DFT results

Compound, Space group, Case, measured, Theory, Remark, Result
orthorhombic SnS, Pnma, -, -, strained cells' stresses (r2SCAN+rVV10), -, input longitudinal modulus for the AMSET calculation 62 GPa
orthorhombic SrPdZn2, Cmcm, -, -, r2SCAN, -, Re(ε) at 633 nm -11; imaginary part of the dielectric function at 633 nm 11
monoclinic CuGa2Se3Cl, Cm, -, -, r2SCAN+rVV10, -, "number of electrons in occupied 3d states per Cu atom 9.8; copper 3d band centre (filled states only, valence band top at zero) -1.73 eV; number of electrons in occupied 4s states per Ga atom 1.0; gallium 4s band centre (filled states only, valence band top at zero) -8.10 eV; number of electrons in occupied 4p states per Ga atom 1.6; number of electrons in occupied 4p states per Se atom 4.5"
monoclinic As2S3, C2/m, -, As2S3 (amorphous): optical gap 2.34 eV (optical absorption), r2SCAN+D4, -, computed band gap 0.98 eV
CaAg3O4, Pm-3n, -, -, r2SCAN, "metallic, and in good metals electrons carry most of the heat", ratio of bulk to shear moduli (K/G) 5.15; P-wave velocity V_P 5.08 km s⁻¹; transverse sound velocity 1.99 km s⁻¹; average sound speed v_avg 2.26 km s⁻¹; Debye temperature 284 K; theoretical minimum κ_L 0.90 W/(m K)
hexagonal LaGaSb2, P6/mmm, -, -, r2SCAN+rVV10, -, formation energy -0.83 eV per atom
orthorhombic ordered YP0.25Sb0.75, Cmmm, -, -, PBEsol, -, min. optical phonon freq. at Γ (imag. as negative) 72.13 cm-1
Y2MnPt4Ga3, P-4m2, -, -, r2SCAN, -, volume 18.3 Å3/atom
Sc2GaO4, P21/c, -, -, r2SCAN, -, crystal density 4.12 g cm⁻³; formation energy with respect to competing phases 80 meV per atom; cohesive energy per atom 6.36 eV per atom
tetragonal Ga2SiTe, I-42d, -, -, HSE06, -, computed band gap 1.49 eV
zinc-blende InP, -, "migration of the vanadium interstitial, q = +3, unpaired electrons: 2", -, RPA+ on r2SCAN's orbitals, "The program warned of excitonic_instability at the lowest form or on the highest hop, so an electronic state may not be the lowest", E_mig for diffusion in three dimensions 1.23 eV
Mo46Ni27W27 metallic glass (at.%), -, -, -, r2SCAN, a learned potential made the glass, phonon heat capacity C_v(100 K) in the harmonic approximation 0.144 kJ/(kg K); phonon heat capacity C_v(150 K) in the harmonic approximation 0.181 kJ/(kg K); phonon heat capacity C_v(200 K) in the harmonic approximation 0.199 kJ/(kg K); phonon heat capacity C_v(250 K) in the harmonic approximation 0.209 kJ/(kg K); phonon heat capacity C_v(300 K) in the harmonic approximation 0.214 kJ/(kg K); phonon heat capacity C_v(400 K) in the harmonic approximation 0.220 kJ/(kg K)
(111)-oriented cubic Sc3Zn3O surface, Fd-3m, "terminated by 3 Zn, with 3 Sc beneath and, on the other side, terminated by 3 Sc, with ZnO3 beneath", -, r2SCAN, -, average surface energy of the two slab faces 1.54 J m-2; mean direction-averaged surface stress (tensile positive) 1.7 N/m
rhombohedral PdRhO2, R-3m, -, -, r2SCAN, -, r.m.s. amplitude of thermal vibration of Pd along the c-axis at T = 298 K 0.057 Å; u_rms of Pd perpendicular to c at 298 K 0.085 Å; r.m.s. amplitude of thermal vibration of Rh along the c-axis at T = 298 K 0.055 Å; u_rms of Rh perpendicular to c at 298 K 0.054 Å; r.m.s. amplitude of thermal vibration of O along the c-axis at T = 298 K 0.062 Å; u_rms of O perpendicular to c at 298 K 0.069 Å
half-Heusler ThRhSb, -, -, -, r2SCAN+rVV10, -, band gap pressure coefficient 4.0 meV/GPa; computed ∂E_g/∂(ln V) -0.49 eV; computed change in the smallest direct energy gap per unit volumetric strain -0.71 eV; K 124 GPa
LaHfSbO6, P312, +1% biaxial strain in the (11-20) plane, -, r2SCAN, -, strain component in the direction normal to (11-20) -0.898 %
zircon-type ScVO4, I4_1/amd, H_i, -, HSE06, further charges may be stable, (1+/0) thermodynamic transition level above the valence band edge 3.10 eV; (1+/0) thermodynamic transition level below the conduction band edge 1.15 eV
rhombohedral Ca2YPaO6, R3, -, -, r2SCAN, -, volume 14.9 Å3/atom
trigonal BiUTiO6, P-31c, -, -, r2SCAN+U, -, magnetic moment 0.11 Bohr magnetons per atom
AgZn on diamond(111), -, -, -, r2SCAN, -, γ_int 3.71 J m-2
tetragonal Hf2Ni9Zn, P4/mmm, -, -, r2SCAN, -, number of electrons in occupied 5d states per Hf atom 3.3; centroid of the occupied Hf 5d PDOS (E_F = 0) -3.13 eV; number of electrons in occupied 3d states per Ni atom 8.9; centroid of the occupied Ni 3d PDOS (E_F = 0) -1.92 eV; number of electrons in occupied 3d states per Zn atom 10; centroid of the occupied Zn 3d PDOS (E_F = 0) -7.13 eV
M'-type TbTaO4, -, -, -, r2SCAN, -, frequency of the most intense IR-active phonon 657 cm-1; intensity of the strongest IR band 1110 km/mol; sum of IR intensities 5837 km/mol; highest polar longitudinal optical phonon frequency 832 cm-1
Mg2Ag2Sn, P4/mbm, -, -, r2SCAN, -, volume 20.0 Å3/atom
orthorhombic Zn2NF, Pna2_1, -, -, r2SCAN, -, frequency of the most intense IR-active phonon 772 cm-1; intensity of the strongest IR band 241 km/mol; sum of IR intensities 1252 km/mol; highest polar longitudinal optical phonon frequency 809 cm-1